Na3SbO4 (sodium orthoantimonate) [P2/c] by GGA-PBE -> total spin moment 0.00 μB per formula unit